Q: What does r2SCAN+SOC give for W3Mo (space group Fm-3m)?
A: The unit cell volume is 253.5 Å³, the number of formula units Z is 4 and the volume per atom is 15.85 Å³.

Task: estimate the PET-OMAD-S (machine-learned potential) result for YCo2Si2 (space group I4/mmm).
Answer: conventional cell volume (Z = 2) 141.9 Å³